Calculated properties

Crystal; Symmetry; Method; Optical dielectric constant (real part, 633 nm); Imaginary relative permittivity (2nk) at 633 nm
rhombohedral CuRu₂Sc₄; #166; r2SCAN; -3.7; 25
orthorhombic Er₅Si₄; -; r2SCAN; 7.3; 19
tetragonal CoFeTi₆; #139; r2SCAN; 2.0; 23
orthorhombic Ga₂InCo; #63; r2SCAN; 13; 29
rhombohedral Al₂PtCa; #160; r2SCAN; -5.4; 12
tetragonal SnRhSc₂; #123; r2SCAN; -0.41; 22
tetragonal ZnPt₅Pd₄; #123; r2SCAN; -19; 22
Pd4Cu2Au3; C2/m; r2SCAN; -9.3; 17
Nb3Mo13; Pm-3m; r2SCAN; -1.2; 29
TlSe-type InGaSe2; I4/mcm; r2SCAN+rVV10; 14; 6.2
Ti5VC5; C2/m; r2SCAN; 2.6; 19
orthorhombic Ni₅CaAs₃; #63; r2SCAN; -4.4; 18